With DFT (r2SCAN), we obtain for LaYC₄ (space group C2/m, monoclinic) a states at the Fermi level per eV per atom of its element (La 5d) of 0.52, a states at the Fermi level per eV per atom of its element (La 4f) of 0.12, a states at the Fermi level per eV per atom of its element (Y 4d) of 0.43 and a states at the Fermi level per eV per atom of its element (C 2p) of 0.16.
With DFT (r2SCAN), we obtain for Hf₂AuIn (space group P4/mmm, tetragonal) a states at the Fermi level per eV per atom of its element (Hf 5d) of 1.01, a states at the Fermi level per eV per atom of its element (Au 5d) of 0.13, a states at the Fermi level per eV per atom of its element (In 5s) of 0.015 and a states at the Fermi level per eV per atom of its element (In 5p) of 0.18.
Calculations on Mg₃Ag₄Al (space group R-3m, rhombohedral) with DFT (r2SCAN) yield a states at the Fermi level per eV per atom of its element (Ag 4d) of 0.029 and a states at the Fermi level per eV per atom of its element (Al 3p) of 0.38.
With DFT (r2SCAN), we obtain for Pt₃Cu₄ (space group Imm2, orthorhombic) a states at the Fermi level per eV per atom of its element (Pt 5d) of 0.85 and a states at the Fermi level per eV per atom of its element (Cu 3d) of 0.20.
Calculations on Y5ScZn4 (space group Pmmm) with DFT (r2SCAN) yield a states at the Fermi level per eV per atom of its element (Y 4d) of 1.16, a states at the Fermi level per eV per atom of its element (Sc 3d) of 0.80 and a states at the Fermi level per eV per atom of its element (Zn 3d) of 0.020.
Calculations on Ca₇Mg (space group I4/mmm, tetragonal) with DFT (r2SCAN) yield a states at the Fermi level per eV per atom of its element (Ca 3d) of 0.85.
Calculations on Y₃Ag₂In₄ (space group C2/m, monoclinic) with DFT (r2SCAN) yield a states at the Fermi level per eV per atom of its element (Y 4d) of 0.95, a states at the Fermi level per eV per atom of its element (Ag 4d) of 0.064, a states at the Fermi level per eV per atom of its element (In 5s) of 0.022 and a states at the Fermi level per eV per atom of its element (In 5p) of 0.26.
Calculations on Heusler PrAu₂In with DFT (r2SCAN) yield a states at the Fermi level per eV per atom of its element (Pr 5d) of 0.61, a states at the Fermi level per eV per atom of its element (Au 5d) of 0.077, a states at the Fermi level per eV per atom of its element (In 5s) of 0.025 and a states at the Fermi level per eV per atom of its element (In 5p) of 0.51.
Calculations on Fe₂NiPt₃ (space group P4/mmm, tetragonal) with DFT (r2SCAN) yield a states at the Fermi level per eV per atom of its element (Fe 3d) of 0.78, a states at the Fermi level per eV per atom of its element (Ni 3d) of 2.10 and a states at the Fermi level per eV per atom of its element (Pt 5d) of 0.42.
With DFT (r2SCAN), we obtain for Nb5VMo6 (space group Immm) a states at the Fermi level per eV per atom of its element (Nb 4d) of 0.37, a states at the Fermi level per eV per atom of its element (V 3d) of 0.58 and a states at the Fermi level per eV per atom of its element (Mo 4d) of 0.51.
With DFT (r2SCAN), we obtain for Sc₃Mg₂Rh (space group Cmmm, orthorhombic) a states at the Fermi level per eV per atom of its element (Sc 3d) of 0.76 and a states at the Fermi level per eV per atom of its element (Rh 4d) of 0.36.
Calculations on Nd₅Si₃C (space group P6₃/mcm, hexagonal) with DFT (r2SCAN) yield a states at the Fermi level per eV per atom of its element (Nd 5d) of 0.84, a states at the Fermi level per eV per atom of its element (Si 3p) of 0.95 and a states at the Fermi level per eV per atom of its element (C 2p) of 0.97.